Computed values

With r2SCAN meta-GGA, we obtain for ScHfN2 [C2/m] a conventional cell volume of 183.0 Å³ and a number of formula units Z of 4.
With r2SCAN+SOC, we obtain for K3Ag3SbAs [R3m] a conventional cell volume (hexagonal axes, 24 atoms) of 705.0 Å³ and a volume per atom of 29.37 Å³.
Calculations on BaMg2Ag4 [I4/mmm] with vdW-DF2 yield a conventional cell volume of 348.6 Å³, a number of atoms in the cell of 14 and a volume per atom of 24.90 Å³.
Calculations on Au2 Sr3 [R3̄, no. 148] with DFT (PBEsol) yield a conventional cell volume (hexagonal axes, Z = 9) of 1429 Å³.
Calculations on Co2 O7 P2 [P2₁/c, no. 14] with r2SCAN meta-GGA (remark: not the ground state) yield a conventional cell volume (Z = 2) of 235.6 Å³ and a volume per atom of 10.71 Å³.
Calculations on Ge1 Si3 [Cmcm, no. 63] with PET-OMat-S (machine-learned potential) yield a conventional cell volume (16 atoms) of 338.1 Å³.
Calculations on Ge1 N2 Sn1 [P2₁/c, no. 14] with DFT (PBE) yield a conventional cell volume (16 atoms) of 272.8 Å³.
Calculations on C1 Sc4 Se2 [Cmmm, no. 65] with r2SCAN meta-GGA yield a conventional cell volume of 289.8 Å³, a number of atoms in the cell of 14 and a volume per atom of 20.70 Å³.
With MACE-MPA-0 (machine-learned potential), we obtain for Mg1 S1 Se1 Zn1 [P3m1, no. 156] a conventional cell volume of 94.17 Å³ and a number of formula units Z of 1.
Calculations on CsAlBiH [P3m1] with SevenNet-l3i5 (machine-learned potential) yield a conventional cell volume (4 atoms) of 127.2 Å³ and a volume per atom of 31.79 Å³.
Calculations on B1 Co1 [P6₃/mmc, no. 194] with PET-OMat-S (machine-learned potential) yield a conventional cell volume of 32.75 Å³ and a number of formula units Z of 2.
With rev-vdW-DF2, we obtain for N4 Ta1 Ti1 Zr2 [Pmm2, no. 25] a conventional cell volume of 88.03 Å³ and a number of formula units Z of 1.
Calculations on Ba1 Bi1 Cu1 [P6̄m2, no. 187] with r2SCAN meta-GGA yield a conventional cell volume (Z = 1) of 92.81 Å³.
Calculations on Ba3 N4 W1 [I4̄3m, no. 217] with r2SCAN meta-GGA yield a conventional cell volume (Z = 2) of 316.3 Å³.
Calculations on H3 Mg1 Rb1 [Pm3̄m, no. 221] with r2SCAN meta-GGA yield a conventional cell volume (5 atoms) of 68.80 Å³.
Calculations on Ge1 In2 [Fm3̄m, no. 225] with r2SCAN meta-GGA yield a conventional cell volume of 318.4 Å³ and a number of atoms in the cell of 12.
With r2SCAN meta-GGA, we obtain for Cr1 Ga4 Ge1 [Cm, no. 8] a conventional cell volume (156 atoms) of 2845 Å³.
With r2SCAN meta-GGA, we obtain for Al1 Ga1 O4 Zn1 [C2/m, no. 12] a conventional cell volume (Z = 16) of 1104 Å³ and a volume per atom of 9.860 Å³.
With DFT (PBEsol), we obtain for Au1 Ga1 Li1 Y1 [F4̄3m, no. 216] a conventional cell volume of 284.4 Å³ and a number of formula units Z of 4.
Calculations on KTaAs2 [I-42d] with DFT (PBEsol) yield a conventional cell volume of 532.1 Å³ and a number of formula units Z of 4.
With PET-OMAD-S (machine-learned potential), we obtain for Al1 Ga4 N4 Sb1 [R3m, no. 160] a conventional cell volume (hexagonal axes) of 419.3 Å³ and a number of atoms in the cell of 30.
With r2SCAN meta-GGA, we obtain for Hf1 O4 Ti1 [P2/c, no. 13] a conventional cell volume (12 atoms) of 125.6 Å³.
Calculations on marshite (CuI) with DFT (PBE) yield a conventional cell volume of 233.0 Å³ and a number of formula units Z of 4.
With DFT-LDA, we obtain for La1 Sb2 Y1 [P4/mmm, no. 123] a conventional cell volume (Z = 1) of 122.0 Å³.